According to DFT (PBEsol), monoclinic Ca1 Cs2 S1 Se3 Zn2 (space group #8) has a mean clamped-ion dielectric constant of 5.206 and a n_avg (long-wavelength limit, mean over directions) of 2.282.
According to DFT (PBEsol), Zn2CdSe2Te (space group Cmc21) (remark: doubtful) has a mean clamped-ion dielectric constant of 7.984 and a n_avg (long-wavelength limit, mean over directions) of 2.826.
According to DFT (r2SCAN), monoclinic Ba1 Ca2 Pb3 S6 (space group #12) has a mean clamped-ion dielectric constant of 6.745 and a n_avg (long-wavelength limit, mean over directions) of 2.597.
At the DFT (r2SCAN) level, monoclinic O1 S3 Si2 (space group #5) shows a mean clamped-ion dielectric constant of 4.099 and a n_avg (long-wavelength limit, mean over directions) of 2.025.
At the DFT (PBEsol) level, monoclinic F2 Lu1 O6 Sc1 Se2 (space group #6) shows a mean clamped-ion dielectric constant of 3.332 and a n_avg (long-wavelength limit, mean over directions) of 1.825.
According to DFT (r2SCAN), monoclinic Ag1 Se3 Sr1 Y1 (space group #12) (remark: doubtful) has a mean clamped-ion dielectric constant of 6.729 and a n_avg (long-wavelength limit, mean over directions) of 2.594.
According to r2SCAN+D3(BJ)-ATM, orthorhombic Br2 Cl1 Rb3 (space group #71) has a mean clamped-ion dielectric constant of 2.380 and a n_avg (long-wavelength limit, mean over directions) of 1.543.
At the DFT (PBEsol) level, tetragonal ordered Ba0.5Sr0.5MoO4 (space group #119) shows a mean clamped-ion dielectric constant of 3.214, a n_avg (long-wavelength limit, mean over directions) of 1.793 and a ne − no of 0.118.